Simulation summary

SiO₂(001) [P4₁2₁2] with a La₂O₂Se(0001) [P-3m1] overlayer
functional: r²SCAN+rVV10 with HSE06 band edges
VBO (La₂O₂Se relative to SiO₂): 3.30 eV
CBO (La₂O₂Se relative to SiO₂): -0.993 eV

zinc beryllium oxide ZnBeO₂ [I-42d, No. 122], at 300 K
functional: r²SCAN
cubic-to-harmonic force ratio in percent at classical thermal displacements: 16
% of heat-carrying phonon scattering from 4ph processes: 4
coherence contribution to lattice thermal conductivity in percent: 1